Within r²SCAN, In2Se2S (R3m) is found to have an electron effective mass m* of 0.13 m0.
Within mBJ, ordered Sc0.5In0.5N (P-4m2) is found to have an electron effective mass m* of 0.35 m0.
Na3As-type Li3P (under biaxial strain of +1.5% in the (11-20) plane) was studied in r²SCAN, where its electron effective mass m* equals 0.31 m0.
Within GGA-PBEsol, cubic BAs (F-43m) (-3% biaxial strain in the (001) plane) is found to have an electron effective mass m* of 0.29 m0.
Within GGA-PBEsol, NaN3 (R-3m) (+2% uniaxial strain along [0001]) is found to have an electron effective mass m* of 1.48 m0.
In2MgGeN4 (I-4) was studied in vdW-DF-cx, where its electron effective mass m* equals 0.10 m0.
MgSe (P63/mmc) was studied in r²SCAN, where its electron effective mass m* equals 0.36 m0.
ZnCaC2O6 (R-3) was studied in GGA-PBEsol, where its electron effective mass m* equals 1.02 m0.
AlInO3 (R3m) (under biaxial strain of -2.4% in the (0001) plane) was studied in GGA-PBEsol, where its electron effective mass m* equals 0.28 m0.
ordered Cd0.5Zn0.5S (P-4m2) was studied in AM05, where its electron effective mass m* equals 0.15 m0.
Within r²SCAN, Ga3AlP2Sb2 (Cm) is found to have an electron effective mass m* of 0.12 m0.
Within r²SCAN, Sr2NaSbO (Cmcm) is found to have an electron effective mass m* of 0.49 m0.
In experiments on unstrained SiC (zincblende, F-43m), the electron mass is 0.31 m_e. Within GGA-PBEsol, 3C-SiC (F-43m) (-2.4% biaxial strain in the (001) plane) is found to have an electron effective mass m* of 0.29 m0.
Within r²SCAN, ZnMnSr2Sb2F2 (P-4m2) is found to have an electron effective mass m* of 0.51 m0.
Te2Cl (Pnma) was studied in r²SCAN+rVV10, where its electron effective mass m* equals 1.34 m0.
ilmenite-type SnMgO3 was studied in GGA-PBEsol, where its electron effective mass m* equals 0.29 m0.
When ZnSiP2 (I-42d) is measured, the electron mass is 0.4 m_e (single crystal). chalcopyrite ZnSiP2 (I-42d) was studied in r²SCAN+rVV10, where its electron effective mass m* equals 0.36 m0.
Within GGA-PBEsol, MgO (Fm-3m) (under biaxial strain of -1.2% in the (111) plane) is found to have an electron effective mass m* of 0.35 m0.
Within r²SCAN, NaNCO (R3m) (P = 5 GPa) is found to have an electron effective mass m* of 0.60 m0.
When InP (zincblende, F-43m) at ambient pressure is measured, the electron mass is 0.08 m_e (298 K). zinc-blende InP (F-43m) (P = 6 GPa) was studied in PBEsol+D3(BJ), where its electron effective mass m* equals 0.08 m0.
Zn4NaP3 (R-3m) was studied in r²SCAN, where its electron effective mass m* equals 0.30 m0.
zinc-blende BN (P = 2 GPa) was studied in GGA-PBEsol, where its electron effective mass m* equals 0.38 m0.
Within GGA-PBE, In2ScYN4 (Fmmm) (-1.5% uniaxial strain parallel to [010]) is found to have an electron effective mass m* of 0.19 m0.
Within DFT-LDA, B2NP (P-4m2) (under biaxial strain of -1% in the (001) plane) (remark: doubtful) is found to have an electron effective mass m* of 0.32 m0.
Within GLLB-SC, AlYO3 (Imma) (under biaxial strain of +1% in the (001) plane) is found to have an electron effective mass m* of 0.84 m0.
CuYOSe (P4/nmm) was studied in r²SCAN, where its electron effective mass m* equals 0.32 m0.
Experimentally, GaAs (F-43m) has an electron mass of 0.068 m_e (zincblende). Within r²SCAN+rVV10, zinc-blende GaAs is found to have an electron effective mass m* of 0.05 m0.
InScTl2Cl6 (Fm-3m) was studied in r²SCAN, where its electron effective mass m* equals 1.17 m0.
ordered In0.8Ga0.2P (Imm2) was studied in GGA-PBEsol, where its electron effective mass m* equals 0.06 m0.
Within r²SCAN+rVV10, Cs2GeCl6 (Fm-3m) is found to have an electron effective mass m* of 0.59 m0.
ellisite (Tl3AsS3) was studied in GGA-PBE, where its electron effective mass m* equals 0.42 m0.
Within GGA-PBEsol, calcite CaCO3 (R-3c) (P = 5 GPa) is found to have an electron effective mass m* of 1.93 m0.